Simulation summary

Formula & Symmetry & System & Functional & Energy of formation [eV] \\
\hline
La4BiAs2Te & P2/m, monoclinic & neutral Bi vacancy, 32-atom cell, chemical potentials of the pure elements & PET-OMAD-S (machine-learned potential) & 1.7 \\
Mg3Au2Zn & P4/mmm, tetragonal & neutral Au vacancy, 24-atom cell, chemical potentials of the pure elements & PBEsol & 1.3 \\